Nb2Si [No. 62] by r2SCAN meta-GGA → C11 344 GPa, C12 162 GPa, C13 98.6 GPa, C22 290 GPa, C23 123 GPa, C33 372 GPa
LiPtAl2 [No. 225] by r2SCAN+rVV10 → density of states N(E) averaged over approximately EF ± 0.2 eV 0.230 states/eV per atom, average vF 10.39 10⁵ m/s
Co2Si/AlN(000-1) by r2SCAN meta-GGA → interfacial energy 2.65 J/m2
Sn4SbTe3 [No. 139] by optB86b-vdW → enthalpy of formation -0.21 eV per atom
CrVF5 [No. 15] by r2SCAN+U → Neel temperature 51 K, T_MFA 75 K, Curie–Weiss temperature 17 K, total magnon bandwidth W_mag 28 meV, spin-wave velocity vsw (maximum) 3.1 km/s, magnon velocity (minimum) 1.3 km/s [experiment: Curie-Weiss temperature = -51 K (magnetic susceptibility)]
PbS3 [No. 11], electrons in the conduction band by HSE06 + SOC → thermoelectric power at 600 K and a carrier density of 1e+18 cm⁻³ -494 μV K⁻¹, thermoelectric power at 600 K and a carrier density of 1e+19 cm⁻³ -308 μV K⁻¹, thermoelectric power at 600 K and a carrier density of 1e+20 cm⁻³ -140 μV K⁻¹, thermoelectric power at 600 K and a carrier density of 1e+21 cm⁻³ -42 μV K⁻¹
SiSeS [No. 14] by r2SCAN+rVV10 → C11 18.3 GPa, C12 12.4 GPa, C13 8.8 GPa, C22 27.6 GPa, C23 8.8 GPa, C33 61.3 GPa
Lu7Pd2Te2 [No. 44] by r2SCAN meta-GGA → ⟨q_Bader⟩(Lu) 1.24 e, ⟨q_Bader⟩(Pd) -2.71 e, ⟨q_Bader⟩(Te) -1.64 e
Rb3Ac2UTe6 [C2/m] by r2SCAN+rVV10 → mean atomic volume 41.7 Å³/atom
ordered AlTe0.5Se0.5 [No. 187] by rVV10 → hole effective mass (harmonic mean over directions) 0.278 mₑ, G_Hill 16.18 GPa, Young's modulus E in the Hill approximation 40.82 GPa, elastic constant C11 77.09 GPa, elastic constant C12 22.21 GPa
stannic oxide (SnO2) [No. 136], K diffusing interstitially, rutile, singly positive by r2SCAN meta-GGA → [0 0 1] migration barrier 0.03 eV, Em (3D, upper bound) 1.99 eV
AuSbSe2 [R-3m] by r2SCAN meta-GGA → r2SCAN band gap without spin-orbit coupling 0.56 eV
CrMoO3 [No. 148], at 600 K by r2SCAN+U → median free path of the heat carriers 53 nm, median speed of heat-carrying phonons 3.8 km/s, thermal-conductivity-weighted median phonon lifetime 12 ps
Ti6Pt7Al16 [No. 225] by PBEsol+DMFT → maximum long-time d-shell magnetic moment in the paramagnetic phase 0.068 Bohr magnetons, max. instantaneous d moment 1.651 Bohr magnetons
Fe2TeO6 [P42/mnm] by r2SCAN+U shifted to the HSE06 gap → direct absorption edge (α = 1 μm⁻¹) 3.55 eV, calculated absorption edge offset above Eg 0.24 eV, direct absorption edge (α = 10 μm⁻¹) 3.96 eV, α_direct at λ = 589 nm 0.00 per μm, η_max of an ideal 0.5 μm thick solar cell (direct transitions only) 1.0 %
Tl2CeI6 [No. 148] by r2SCAN+rVV10 → energy above the hull (EAH) 44 meV per atom, atomization energy per atom 3.02 eV per atom, theoretical density 5.61 g cm⁻³, E_form (SOC) -1.003 eV per atom
Hf6MnGe2 [No. 189] by r2SCAN meta-GGA → D(EF) 0.53 per eV per atom
MgPt2Ga [No. 123] by DFT (PBEsol) → enthalpy of formation -0.77 eV per atom
CaC2-type yttrium dicarbide by r2SCAN meta-GGA → average linear thermal expansion coefficient at 300 K 10.1 ppm/°C, average linear thermal expansion coefficient between 300 and 1000 K 11.4 ppm/°C, αL (full QHA, 300 K) 10.7 ppm/°C, electronic contribution to the CTE 0.1 ppm/°C, thermodynamic Gruneisen parameter (300 K) 1.51, thermal pressure coefficient at 300 K 3.4 MPa/K [experiment: linear thermal expansion coefficient = 11.1 10⁻⁶/K (298 K)]
Zn2FeAl3O8 [No. 166] by r2SCAN+U → total magnetic moment per atom 0.00 Bohr magnetons per atom
C6H7BrClN [No. 2] by r2SCAN+rVV10 → avg. Bader vol. (C) 10.8 Å^3, avg. Bader vol. (H) 4.8 Å^3, avg. Bader vol. (N) 12.7 Å^3, avg. Bader vol. (Br) 39.5 Å^3, avg. Bader vol. (Cl) 28.3 Å^3
CsO2Cl [No. 63] by r2SCAN meta-GGA → lowest zone-center optical phonon frequency (negative if imaginary) 25.18 cm⁻¹, average ε∞ 2.503, static refractive index n(0) averaged over directions 1.582
PtNiGe2 [Pm], -1.2% biaxial strain in the (100) plane by r2SCAN meta-GGA → lattice constant a 6.093 Å, length of lattice vector b 3.538 Å, lattice constant c 10.96 Å, theoretical density 11.22 g cm⁻³, average nearest-neighbor distance ⟨dNN⟩ 2.402 Å, minimum first-shell distance around Ge 2.358 Å
In2TeSe4 [No. 87], at 600 K by r2SCAN+rVV10 → lattice thermal conductivity (κl) along [100] 1.4 W/(m·K), κL,b 1.4 W/(m·K), c-axis lattice thermal conductivity 1.9 W/(m·K)